PbGe2Se3 (space group Immm) / r2SCAN / volume of the unit cell 296.5 Å³ / number of atoms in the cell 12
KYNi2Te4 (space group P4mm) / r2SCAN+rVV10 / unit cell volume 200.6 Å³ / number of formula units Z 1 / volume per atom 25.07 Å³
Y5Sn3S (space group P63/mcm) / r2SCAN / unit cell volume 471.6 Å³ / number of atoms in the cell 18
TaTiCN (space group Imm2) / MACE-MPA-0 (machine-learned potential) / unit cell volume 86.12 Å³ / number of atoms in the cell 8 / volume per atom 10.77 Å³
HfTi3O8 (space group P-42m) / SevenNet-l3i5 (machine-learned potential) / unit-cell volume 123.9 Å³ / number of formula units Z 1
MgO / r2SCAN+D3(BJ) / volume of the conventional unit cell (8 atoms) 73.63 Å³ / volume per atom 9.204 Å³
BiSbTe2S (space group R3m) / HSE06+D3 / unit cell volume (hexagonal axes) 428.4 Å³ / number of formula units Z 3
HfZrVN3 (space group P3m1) / PET-OMat-S (machine-learned potential) / unit cell volume (Z = 1) 65.78 Å³
SrAg2Te2 (space group Fmmm) / PET-OMat-S (machine-learned potential) / conventional cell volume 564.7 Å³ / number of formula units Z 4 / volume per atom 28.23 Å³
Tl2ZnGeS4 (space group I-42m) / r2SCAN / unit cell volume 384.3 Å³ / number of atoms in the cell 16
La2SeS (space group Pmmn) / r2SCAN+rVV10 / unit-cell volume (8 atoms) 213.3 Å³
HfAlC2 (space group P4/mmm) / PW91 / unit-cell volume 46.42 Å³ / number of atoms in the cell 4